Compound & Symmetry & System & Functional & Remark & Result \\
\hline
Tl$_2$P$_2$S$_6$ & Immm & negative charge carriers (e⁻) & HSE06 + spin-orbit coupling & - & Seebeck coefficient α for a doping density of 1e+18/cm³ at 600 K -689 μV K⁻¹; Seebeck coefficient α for a doping density of 1e+19/cm³ at 600 K -491 μV K⁻¹; Seebeck coefficient α for a doping density of 1e+20/cm³ at 600 K -295 μV K⁻¹; Seebeck coefficient α for a doping density of 1e+21/cm³ at 600 K -113 μV K⁻¹ \\
RbY(SeO3)Cl2 & P-1 & holes & r²SCAN + spin-orbit coupling & The holes are so heavy that they may hop rather than move in bands, which the calculation assumes & Seebeck coefficient α for a doping density of 1e+18/cm³ at 600 K 794 μV K⁻¹; Seebeck coefficient α for a doping density of 1e+19/cm³ at 600 K 595 μV K⁻¹; Seebeck coefficient α for a doping density of 1e+20/cm³ at 600 K 397 μV K⁻¹; Seebeck coefficient α for a doping density of 1e+21/cm³ at 600 K 202 μV K⁻¹ \\
ordered Cd$_{0.5}$Zn$_{0.5}$Se$_{0.5}$S$_{0.5}$ & P3m1 & negative charge carriers (e⁻) & r²SCAN + spin-orbit coupling & - & Seebeck coefficient α for a doping density of 1e+18/cm³ at 600 K -338 μV K⁻¹; Seebeck coefficient α for a doping density of 1e+19/cm³ at 600 K -157 μV K⁻¹; Seebeck coefficient α for a doping density of 1e+20/cm³ at 600 K -48 μV K⁻¹ \\
BaSn$_2$ & P-3m1 & free holes & HSE06 + spin-orbit coupling & - & Seebeck coefficient α for a doping density of 1e+18/cm³ at 600 K 31 μV K⁻¹; Seebeck coefficient α for a doping density of 1e+19/cm³ at 600 K 43 μV K⁻¹; Seebeck coefficient α for a doping density of 1e+20/cm³ at 600 K 70 μV K⁻¹ \\
Cd2OS & I-42d & electrons & HSE06 + spin-orbit coupling & - & Seebeck coefficient α for a doping density of 1e+18/cm³ at 600 K -348 μV K⁻¹; Seebeck coefficient α for a doping density of 1e+19/cm³ at 600 K -166 μV K⁻¹; Seebeck coefficient α for a doping density of 1e+20/cm³ at 600 K -52 μV K⁻¹ \\
AgBiMo$_4$O$_{14}$ & I4 & free holes & HSE06 + spin-orbit coupling & The holes are so heavy that they may hop rather than move in bands, which the calculation assumes & Seebeck coefficient α for a doping density of 1e+18/cm³ at 600 K 760 μV K⁻¹; Seebeck coefficient α for a doping density of 1e+19/cm³ at 600 K 562 μV K⁻¹; Seebeck coefficient α for a doping density of 1e+20/cm³ at 600 K 362 μV K⁻¹; Seebeck coefficient α for a doping density of 1e+21/cm³ at 600 K 152 μV K⁻¹ \\
CaBiO3 & P21/c & electrons & HSE06 + spin-orbit coupling & - & Seebeck coefficient α for a doping density of 1e+18/cm³ at 600 K -545 μV K⁻¹; Seebeck coefficient α for a doping density of 1e+19/cm³ at 600 K -350 μV K⁻¹; Seebeck coefficient α for a doping density of 1e+20/cm³ at 600 K -183 μV K⁻¹; Seebeck coefficient α for a doping density of 1e+21/cm³ at 600 K -85 μV K⁻¹ \\
RbAsO2 & Pbcm & electrons & r²SCAN + spin-orbit coupling & - & Seebeck coefficient α for a doping density of 1e+18/cm³ at 600 K -796 μV K⁻¹; Seebeck coefficient α for a doping density of 1e+19/cm³ at 600 K -598 μV K⁻¹; Seebeck coefficient α for a doping density of 1e+20/cm³ at 600 K -400 μV K⁻¹; Seebeck coefficient α for a doping density of 1e+21/cm³ at 600 K -203 μV K⁻¹ \\